Q: What does MACE-MPA-0 (machine-learned potential) give for Mg3ZnO4 (Cm)?
A: The cell volume V (32 atoms) is 364.4 Å³.

Task: estimate the PBEsol result for Hf3C2N (P-3m1).
Answer: cell volume V 71.94 Å³, number of formula units Z 1 and volume per atom 11.99 Å³

Task: estimate the r2SCAN result for YRu (Pm$\bar{3}$m).
Answer: cell volume V (Z = 1) 39.00 Å³

Task: estimate the PBEsol result for LiPdH (P4/mmm).
Answer: cell volume V (Z = 1) 29.82 Å³

Task: estimate the r2SCAN result for ScAlSi$_2$ (I$\bar{4}$m2).
Answer: cell volume V (8 atoms) 125.8 Å³

Q: What does r2SCAN give for Sr$_4$O$_2$(SO$_4$)S (P1)?
A: The cell volume V is 1302 Å³ and the number of atoms in the cell is 72.

Task: estimate the PET-OMat-S (machine-learned potential) result for SrIn$_2$Al$_2$ (Imm2).
Answer: cell volume V (Z = 2) 259.8 Å³

Task: estimate the r2SCAN result for Sr$_2$Mn$_3$Ti$_2$O$_{10}$ (Imm2).
Answer: cell volume V (34 atoms) 390.0 Å³

Q: What does vdW-DF3-opt2 give for HgGa$_2$S$_2$ (R$\bar{3}$m)?
A: The cell volume V (hexagonal axes) is 363.0 Å³, the number of formula units Z is 3 and the volume per atom is 24.20 Å³.

Q: What does PBE+D3(BJ) give for Sr$_2$CuO$_2$Br$_2$ (I4/mmm)?
A: The cell volume V (Z = 2) is 272.4 Å³.

Q: What does MACE-MPA-0 (machine-learned potential) give for Ni$_4$Ru$_5$Cu (P4/mmm)?
A: The cell volume V (10 atoms) is 125.8 Å³.

Q: What does PBE give for zinc-blende InP (F-43m)?
A: The cell volume V (8 atoms) is 211.6 Å³.

Task: estimate the r2SCAN result for PbSnSTe (R3m).
Answer: cell volume V (hexagonal axes, Z = 6) 703.8 Å³

Q: What does PET-OMat-S (machine-learned potential) give for OsSbSe (P2$_1$/c)?
A: The cell volume V (Z = 4) is 246.8 Å³.

Q: What does SCAN+rVV10 give for ScSiS$_3$ (P$\bar{3}$1m)?
A: The cell volume V (10 atoms) is 213.9 Å³.

Q: What does HSE06 give for MgMnO3 (R-3) (remark: not the ground state)?
A: The cell volume V (hexagonal axes) is 287.4 Å³ and the number of formula units Z is 6.

Q: What does r2SCAN give for Rh$_2$B (Pnnm)?
A: The cell volume V is 71.56 Å³ and the number of formula units Z is 2.

Task: estimate the r2SCAN result for NaAl2F7 (I4/mmm).
Answer: cell volume V (20 atoms) 197.0 Å³

Task: estimate the PET-MAD-S 1.6 (machine-learned potential) result for Zn$_2$SnGeN$_4$ (Pc).
Answer: cell volume V 198.1 Å³ and number of formula units Z 2

Q: What does r2SCAN+U give for Li$_2$CrO$_3$ (C2/c)?
A: The cell volume V is 237.1 Å³ and the number of formula units Z is 4.

Q: What does r2SCAN+D3(BJ) give for ordered In$_{0.75}$Ga$_{0.25}$Se$_{0.5}$S$_{0.5}$ (Cm)?
A: The cell volume V is 395.3 Å³ and the number of atoms in the cell is 16.

Q: What does MS1 give for SrSO (Imm2)?
A: The cell volume V (6 atoms) is 130.0 Å³ and the volume per atom is 21.67 Å³.

Task: estimate the PBEsol result for Zn$_4$HfSnO$_8$ (F$\bar{4}$3m).
Answer: cell volume V (Z = 4) 647.0 Å³

Task: estimate the r2SCAN result for tantalum digermanide (TaGe$_2$) (Fddd).
Answer: cell volume V 389.0 Å³ and number of atoms in the cell 24

Q: What does PBE+D3(BJ) give for VSSe (P3m1)?
A: The cell volume V (Z = 2) is 106.6 Å³.

Q: What does PBEsol give for In4B3As7 (R3m)?
A: The cell volume V (hexagonal axes) is 908.5 Å³ and the number of formula units Z is 3.

Q: What does PBEsol give for Co5Ni (Pm) (remark: doubtful: it relaxed to a cell whose proportions differ from the given one's by over 8%)?
A: The cell volume V is 61.96 Å³ and the number of atoms in the cell is 6.

Q: What does EAM (force field) give for Co$_3$Fe (Pm$\bar{3}$m)?
A: The cell volume V (4 atoms) is 45.07 Å³.

Q: What does PBEsol give for SnAu$_5$ (F$\bar{4}$3m)?
A: The cell volume V is 459.5 Å³ and the number of formula units Z is 4.

Q: What does r2SCAN give for OsInGa$_2$ (Pc)?
A: The cell volume V is 309.6 Å³ and the number of atoms in the cell is 16.

Task: estimate the LDA result for VZr$_2$N$_3$ (I4/mmm) (remark: not the ground state; doubtful).
Answer: cell volume V (Z = 2) 128.7 Å³

Q: What does MACE-MPA-0 (machine-learned potential) give for La3Ga5SnO14 (P321)?
A: The cell volume V is 314.5 Å³ and the number of formula units Z is 1.